Calculated properties

Calculations on La12Co7Al (R-3) with DFT (r2SCAN) yield an elastic constant (C15) of 5.7 GPa.
Calculations on Ni substituting for Al in Ag2Al2TeS3 (C2) (in the growth limit that most favours this defect) with r2SCAN with HSE06 band edges (remark: further charges may be stable) yield a formation energy with Fermi level in mid gap of 1.08 eV.
With HSE06+SOC, we obtain for electrons in HgCd3Te4 (P-43m) a Seebeck coefficient at 600 K (doping 1e+18 per cm³) of -258 μV/K and a Seebeck coefficient at 600 K (doping 1e+19 per cm³) of -103 μV/K.
Calculations on Sc2RuCu2 (I4/mmm) with DFT (r2SCAN) yield a mean Bader basin volume (Sc) of 10.5 Å³, a mean Bader basin volume (Ru) of 23.8 Å³ and a mean Bader basin volume (Cu) of 16.4 Å³.
With r2SCAN+U shifted to the HSE06 gap, we obtain for CaCoAs2O7 (P21/c) an onset of direct absorption at 1 per μm of 4.63 eV, a calculated onset above band gap of 0.59 eV, an onset of direct absorption at 10 per μm of 5.68 eV, a direct absorption at 589 nm of 0.00 per μm and an efficiency of an ideal solar cell 0.5 μm thick by direct absorption of 0.0 %.
With DFT (r2SCAN), we obtain for La2AgInS5 (Cmc21) an energy above hull of 34 meV/atom, a cohesive energy of 4.72 eV/atom and a density of 5.37 g/cm³.
Calculations on NaCrF4 (P21/c) with r2SCAN+U yield an energy above hull of 0.0 meV/atom and a density of 3.37 g/cm³.
With DFT (r2SCAN), we obtain for La2Ni12Si7 (P-6) an electrons per atom (filled shells, La 5d) of 2.5, a band centre from the Fermi level (filled shells, La 5d) of -3.13 eV, an electrons per atom (filled shells, La 4f) of 0.2, a band centre from the Fermi level (filled shells, La 4f) of -2.16 eV, an electrons per atom (filled shells, Ni 3d) of 8.9 and a band centre from the Fermi level (filled shells, Ni 3d) of -2.28 eV.
Calculations on N_(Ge,Si) at the Ti5Si3(0001)/Si0.5Ge0.5(111) interface (0.63 x 10^14 cm^-2) with DFT (r2SCAN) (remark: another sort of site lies lower; the contact is strongly strained; the reference site may not be converged; an idealized interface; this method failed its lab check) yield a segregation energy (from the interior of Si0.5Ge0.5) of -4.55 eV and a segregation energy (from the interior of Ti5Si3) of -3.57 eV.
Calculations on SrAu2Ge2 (P4/nmm) with DFT (r2SCAN) yield a unscreened plasma energy of free electrons of 5.01 eV, a least unscreened plasma energy over polarisations of 4.12 eV, a lowest plasmon of 12.77 eV, a plasmonic quality −ε1/ε2 at 633 nm of 0.49, a sunlight absorbed by an opaque piece of 37 % and a daylight through a 10 nm film of 37 %.
Calculations on the (101) facet of LiCaN (Pnma) with DFT (r2SCAN) yield a surface energy of 0.96 J/m².
Calculations on Ca2Au4InGa3 (P-4m2) with DFT (r2SCAN) yield a states at the Fermi level of 0.40 per eV per atom.
Calculations on InSn(BF4)F2 (C2) with r2SCAN+rVV10 yield an electrons per atom (filled shells, In 5s) of 1.8, a band centre from the valence band top (filled shells, In 5s) of -1.38 eV, an electrons per atom (filled shells, In 5p) of 0.5, a band centre from the valence band top (filled shells, In 5p) of -3.06 eV, an electrons per atom (filled shells, Sn 5s) of 1.7 and a band centre from the valence band top (filled shells, Sn 5s) of -3.77 eV.
Calculations on AuSn4Te5 (I4/mmm) with r2SCAN+rVV10 yield a reflectance (450 nm) of 69 %, a reflectance (550 nm) of 74 %, a reflectance (633 nm) of 76 % and a reflectance (650 nm) of 75 %.
With DFT (r2SCAN), we obtain for Ho2Ni12P7 (P-6) an electrons per atom (filled shells, Ho 5d) of 2.5, a band centre from the Fermi level (filled shells, Ho 5d) of -3.74 eV, an electrons per atom (filled shells, Ni 3d) of 8.8, a band centre from the Fermi level (filled shells, Ni 3d) of -2.48 eV, an electrons per atom (filled shells, P 3p) of 3.8 and a band centre from the Fermi level (filled shells, P 3p) of -5.42 eV.
With HSE06+D3(BJ), we obtain for NbTe3 (P21/m) (remark: doubtful: it includes the strain energy of another functional's geometry) a formation energy of -0.39 eV per atom.
Calculations on Pd2Cu3 (C2/m) with DFT (LDA) yield a calculated band gap of 0.00 eV.
Calculations on CaCoAl4As2 (R-3m) (spin-orbit: if heavy) with DFT (r2SCAN) yield a phonon-limited resistivity at 300 K along the best direction in r2SCAN, with any correction for spin-orbit coupling of 17.47 μΩ cm, a ratio of the highest to the lowest resistivity by direction in r2SCAN, with any correction for spin-orbit coupling of 45.86, a phonon-limited resistivity at 77 K by Ziman's formula in r2SCAN, with any correction for spin-orbit coupling of 2.03 μΩ cm, a rise of the phonon-limited resistivity with temperature at 300 K in r2SCAN, with any correction for spin-orbit coupling of 0.422 % per K, a Drude lifetime of the electrons at 300 K in r2SCAN, with any correction for spin-orbit coupling of 25.1 fs and a plasma energy in r2SCAN, with any correction for spin-orbit coupling of 2.74 eV.
Calculations on MnGaAl (Amm2) with DFT (r2SCAN) (remark: metallic, and in good metals electrons carry most of the heat) yield a bulk over shear modulus of 1.42, a longitudinal sound speed of 5.92 km/s, a transverse sound speed of 3.57 km/s, a mean sound speed of 3.95 km/s, a Debye temperature of 464 K and a minimum lattice thermal conductivity of 1.1 W/(m K).
Calculations on the 99Ru Mössbauer spectrum of MnRuIr2 (P4/mmm) with DFT (r2SCAN) yield an isomer shift against Ru metal (Ru) of -0.11 mm/s and a quadrupole coupling (Ru) of -0.04 mm/s.
Calculations on TaNbMoCr (F-43m) with DFT (r2SCAN) yield a calculated band gap of 0.00 eV.
With PET-OMAD-S (machine-learned potential), we obtain for Ta3W5 (Pmm2) a lowest optical phonon at the zone centre (negative if imaginary) of 108.8 cm⁻¹.
Calculations on UPd2Si2 (I4/mmm) with DFT (r2SCAN) yield a density of 9.79 g/cm³.
Calculations on Sr2AgAu3Zn4 (P-4m2) with DFT (r2SCAN) yield an elastic constant (C11) of 92.0 GPa, an elastic constant (C12) of 48.6 GPa, an elastic constant (C13) of 70.8 GPa, an elastic constant (C33) of 79.0 GPa, an elastic constant (C44) of 21.8 GPa and an elastic constant (C66) of 8.4 GPa.